Calculated properties

Ca5ZnO6 in C2/m, electron transport
functional: HSE06+SOC
Seebeck coefficient at 300 K and a carrier concentration of 1e+18 cm⁻³: -377 μV K⁻¹
Seebeck coefficient at 300 K and a carrier concentration of 1e+19 cm⁻³: -189 μV K⁻¹
Seebeck coefficient at 300 K and a carrier concentration of 1e+20 cm⁻³: -58 μV K⁻¹

YRhTe in F-43m, electron transport
functional: HSE06+SOC
Seebeck coefficient at 300 K and a carrier concentration of 1e+18 cm⁻³: -317 μV K⁻¹
Seebeck coefficient at 300 K and a carrier concentration of 1e+19 cm⁻³: -158 μV K⁻¹
Seebeck coefficient at 300 K and a carrier concentration of 1e+20 cm⁻³: -132 μV K⁻¹
Seebeck coefficient at 300 K and a carrier concentration of 1e+21 cm⁻³: -40 μV K⁻¹